Calculated properties

PBE run on oldhamite (CaS) finished: unit-cell volume (8 atoms) = 186.1 Å³
r2SCAN run on HgCdSTe [R3m] finished: unit cell volume (hexagonal axes) = 366.4 Å³, number of formula units Z = 3
r2SCAN run on trigonal Al3 In1 N4 [P3m1] finished: unit-cell volume (8 atoms) = 93.09 Å³
MACE-MPA-0 (machine-learned potential) run on triclinic As3 B2 Cs2 O16 P1 Zn2 [P1] finished: unit-cell volume = 423.3 Å³, number of atoms in the cell = 26
PBEsol run on monoclinic Ge3 Ni4 Si1 [P2_1/m] finished: volume of the unit cell (16 atoms) = 204.5 Å³
PET-MAD-S 1.6 (machine-learned potential) run on orthorhombic Al2 As1 Ga2 N2 Sb1 [Pmm2] finished: unit-cell volume (Z = 1) = 141.7 Å³
rigid-ion Morse (force field) run on rhombohedral Ge1 Mg1 O6 Si1 Zn1 [R3] finished: volume of the conventional unit cell (hexagonal axes, 30 atoms) = 284.3 Å³
vdW-DF3-opt2 run on ZnAl5 [P4/mmm] finished: volume of the unit cell = 96.84 Å³, number of atoms in the cell = 6, volume per atom = 16.14 Å³
SCAN+rVV10 run on tetragonal As1 Ni5 Si1 [P4/mmm] finished: unit cell volume = 79.06 Å³, number of atoms in the cell = 7, volume per atom = 11.29 Å³
r2SCAN+rVV10 run on monoclinic Br5 Pu1 Sc1 [P2_1/m] finished: unit cell volume (14 atoms) = 394.8 Å³
PBEsol run on Ga4AlP2Sb3 [Cm] finished: unit cell volume = 497.9 Å³, number of atoms in the cell = 20
PBE run on rhombohedral Ca1 Mg1 O2 [R-3m] finished: cell volume V (hexagonal axes) = 143.8 Å³, number of atoms in the cell = 12